Calculated properties

HSE06+D3 run on Zn9O8(OH)F (space group Cm) finished: mean atomic volume = 11.5 Å³ per atom
r²SCAN+U run on Be15Cr2O18 (space group P-31m) finished: mean atomic volume = 7.3 Å³ per atom